Computed values

La2PtSn2 (C2/m) by r2SCAN meta-GGA → reflectance (450 nm) 47 %, reflectance (550 nm) 49 %, reflectance (633 nm) 50 %, reflectance (650 nm) 50 %
Ba2SrSnO (Imma), holes by r2SCAN + SOC (remark: The undoped crystal's own electrons and holes change the coefficient by 10 μV/K or more up to 10¹⁹ per cm³ at 300 K, up to 10²⁰ at 600 K and up to 10²⁰ at 900 K, and the second set's often at heavier doping and lower temperature too. Those values, of which some even have their sign reversed, hang on the overlap, and on giving electrons and holes the same relaxation time. r2SCAN can close a real gap. HSE06 gives these bands no gap) → highest power factor over relaxation time (300 K) 4.0 ×10¹⁰ W/(m K² s), highest power factor over relaxation time (600 K) 13 ×10¹⁰ W/(m K² s), highest power factor over relaxation time (900 K) 27 ×10¹⁰ W/(m K² s)
SrYAu2Zn2 (P-3m1) by r2SCAN meta-GGA → volume 22.9 Å³/atom
SrNb2O6 (P-31m), -1.6% biaxial strain in the (0001) plane by mBJ (remark: doubtful) → hole mass (harmonic mean over directions) 4.913 m_e
CsKAl2Cl8 (R-3) by r2SCAN+rVV10 → formation energy -2.11 eV/atom
La6AsP3S2 (C2/m) by r2SCAN+rVV10 (remark: metallic, and in good metals electrons carry most of the heat) → bulk over shear modulus 1.70, longitudinal sound speed 5.13 km/s, transverse sound speed 2.95 km/s, mean sound speed 3.27 km/s, Debye temperature 324 K, minimum lattice thermal conductivity 0.68 W/(m K)
La4Zn3Sn (R-3m) by r2SCAN meta-GGA → width of hyperbolic range 0.00 eV, mean interband ε2 from 800 to 2500 nm 36
Ba2Bi4Sb (I4/mmm) by r2SCAN+rVV10 → elastic constant (C11) 79.3 GPa, elastic constant (C12) 19.6 GPa, elastic constant (C13) 27.3 GPa, elastic constant (C33) 56.1 GPa, elastic constant (C44) 17.4 GPa, elastic constant (C66) 7.3 GPa